Simulation summary

crystal & space group & theory & relative energy of the ZrBeSi-type form by the RPA [meV per atom] \\
\hline
CaNaSb & Pnma & the RPA on a second structure type (on r²SCAN's orbitals) & 11 \\